{"formula": "TaNb3O8", "sg": "Cmmm", "xc": "GGA-PBE", "conventional cell volume [Å³]": 286.5, "number of formula units Z": 2}
{"formula": "MgIn2GeN4", "sg": "I-4", "xc": "AM05", "conventional cell volume (Z = 2) [Å³]": 220.7}
{"formula": "Ni2 Si3 Y1", "sg": "I4/mmm", "xc": "r²SCAN", "conventional cell volume (24 atoms) [Å³]": 360.2, "volume per atom [Å³]": 15.01}
{"formula": "Na2 Pd1 S2", "sg": "Cmc21", "xc": "r2SCAN+rVV10", "conventional cell volume [Å³]": 391.4, "number of formula units Z": 4}
{"formula": "ScNi6Ge6", "sg": "P6/mmm", "xc": "r²SCAN", "conventional cell volume [Å³]": 688.0, "number of formula units Z": 4}
{"formula": "B1 La1 Sc3", "sg": "Pm-3m", "xc": "DFT-LDA", "conventional cell volume [Å³]": 106.7, "number of formula units Z": 1}
{"formula": "RbSrCaO6I", "sg": "R3", "xc": "GGA-PBEsol", "conventional cell volume (hexagonal axes) [Å³]": 481.2, "number of atoms in the cell": 30}
{"formula": "S3 Se7 Ti1 Zr4", "sg": "P3m1", "xc": "r2SCAN+D3(BJ)", "conventional cell volume [Å³]": 359.7, "number of atoms in the cell": 15}
{"formula": "C24 Hg4 K4 Sr1", "sg": "P6/mmm", "xc": "GGA-PBEsol", "conventional cell volume (33 atoms) [Å³]": 532.6}
{"formula": "Cs1 Ge1 I6 Sb1", "sg": "P312", "xc": "SevenNet-0 (machine-learned potential)", "conventional cell volume [Å³]": 473.7, "number of formula units Z": 1}
{"formula": "Ge1 Te1 Th1", "sg": "I4/mmm", "xc": "r²SCAN", "conventional cell volume [Å³]": 329.5, "number of atoms in the cell": 12, "volume per atom [Å³]": 27.46}
{"formula": "LuRh3B2", "sg": "P6/mmm", "xc": "CHGNet 0.3.0 (machine-learned potential)", "conventional cell volume (6 atoms) [Å³]": 78.80, "volume per atom [Å³]": 13.13}